Simulation summary

Sn$_4$ZnMg$_3$Ba$_2$ [#115] / r²SCAN / volume 28.3 Å³ per atom